First-principles data

compound & theory & conventional cell volume [Å³] & number of atoms in the cell & volume per atom [Å³] \\
\hline
scheelite VLuO4 & HSE06 hybrid DFT & 272.9 & 24 & 11.37 \\